{"formula": "triclinic C15H18N2O", "sg": "P-1", "xc": "r2SCAN+rVV10 shifted to the HSE06 gap", "lowest photon energy with direct absorption coefficient α_dir ≥ 1 μm⁻¹ [eV]": 3.84, "calculated absorption onset relative to the band gap [eV]": 0.05, "lowest photon energy with direct absorption coefficient α_dir ≥ 10 μm⁻¹ [eV]": 4.08, "absorption coefficient at 589 nm from direct transitions [per μm]": 0.00, "η_max of an ideal 0.5 μm thick solar cell (direct transitions only) [%]": 0.2}
{"formula": "trigonal La2Au4GeBi", "sg": "P-3m1", "xc": "r2SCAN", "Ge quadrupolar coupling constant CQ (absolute value) [MHz]": 48.4, "highest ν_NQR(Ge) [MHz]": 8.07, "electric field gradient Vzz at Bi [×10²¹ V/m²]": -36.3, "electric field gradient asymmetry η at the bismuth nucleus": 0.00, "Bi quadrupolar coupling constant CQ (absolute value) [MHz]": 370, "highest ν_NQR(Bi) [MHz]": 61.7}